DFT results

## Hf6ZrTi2 [P6/mmm]
r²SCAN results
modulus of the Ti atomic spin moment with SO coupling: 0.87 μ_B

## LaBiF6 [Amm2]
r²SCAN results
remark: signs depend on the cell's orientation
second-order non-linear optical coefficient d31: -0.75 pm/V
second-order non-linear optical coefficient d32: -0.54 pm/V
second-order non-linear optical coefficient d33: 0.43 pm/V